First-principles data

We ran r2SCAN on ordered LiBa₀.₅Sr₀.₅H₃ (Fm3̄m) and found that its formation energy relative to the convex hull is 8 meV/atom, its atomisation energy per atom is 2.71 eV atom⁻¹ and its mass per unit volume is 3.42 g/cm^3. When C₁₃H₁₃BrN₂O₂ (P2₁) is calculated with r2SCAN+rVV10, the formation energy relative to the convex hull is 266 meV/atom, the atomisation energy per atom is 4.88 eV atom⁻¹ and the mass per unit volume is 1.71 g/cm^3. We ran r2SCAN+U on CaMn₂O₆Sn (R3) and found that its formation energy relative to the convex hull is 58 meV/atom, its mass per unit volume is 5.21 g/cm^3 and its formation energy per atom including spin-orbit coupling is -2.259 eV atom⁻¹. We ran r2SCAN on RuSbAs (Pmn21) and found that its formation energy relative to the convex hull is 27 meV/atom, its atomisation energy per atom is 4.25 eV atom⁻¹, its mass per unit volume is 8.61 g/cm^3 and its formation energy per atom including spin-orbit coupling is -0.340 eV atom⁻¹. In the lab, RuSbAs (loellingite, Pnnm) shows a density of 8.45 g/cm³ (298 K). We ran r2SCAN on Ac2(CN2)S2 (C2/m) and found that its formation energy relative to the convex hull is 0.0 meV/atom, its atomisation energy per atom is 6.04 eV atom⁻¹, its mass per unit volume is 5.94 g/cm^3 and its formation energy per atom including spin-orbit coupling is -1.724 eV atom⁻¹. We ran r2SCAN on CaCs₂H₄ (I4/mmm) and found that its formation energy relative to the convex hull is 0.0 meV/atom, its atomisation energy per atom is 2.28 eV atom⁻¹ and its mass per unit volume is 3.15 g/cm^3. We ran r2SCAN on BMgO₄Y (Pnma) and found that its formation energy relative to the convex hull is 60 meV/atom, its atomisation energy per atom is 6.54 eV atom⁻¹ and its mass per unit volume is 3.89 g/cm^3. When C6H6N4 (P21/c) is calculated with r2SCAN+rVV10, the formation energy relative to the convex hull is 161 meV/atom, the atomisation energy per atom is 5.00 eV atom⁻¹ and the mass per unit volume is 1.48 g/cm^3. When Ga₂O₁₂RuSr₆ (C2/m) is calculated with r2SCAN, the formation energy relative to the convex hull is 17 meV/atom, the atomisation energy per atom is 5.23 eV atom⁻¹ and the mass per unit volume is 5.58 g/cm^3. When K₂C₆O₄Br₂·2H₂O (P2₁/c) is calculated with r2SCAN+rVV10, the formation energy relative to the convex hull is 252 meV/atom, the atomisation energy per atom is 4.75 eV atom⁻¹ and the mass per unit volume is 2.64 g/cm^3. We ran r2SCAN+rVV10 on Na2TmYTe4 (P2/m) (remark: 4f levels left out) and found that its formation energy relative to the convex hull is 1 meV/atom, its mass per unit volume is 5.51 g/cm^3 and its formation energy per atom including spin-orbit coupling is -1.547 eV atom⁻¹. We ran r2SCAN+U on MgO₁₀V₄ (P1̄) and found that its formation energy relative to the convex hull is 30 meV/atom and its mass per unit volume is 3.18 g/cm^3.